{"formula": "YRhNpO6", "sg": "P-31c", "xc": "r2SCAN", "N_v at 300 K [cm^-3]": 3.7e+20, "ΔE to next VB (same spin) [eV]": 0.00, "energy separation between the spin-up and spin-down valence-band maxima [eV]": 0.01}
{"formula": "silver iron chromium oxide AgFeCr2O8", "sg": "P-3m1", "xc": "r2SCAN+U", "N_v at 300 K [cm^-3]": 3e+21, "ΔE to next VB (same spin) [eV]": 0.00, "energy separation between the spin-up and spin-down valence-band maxima [eV]": 0.00}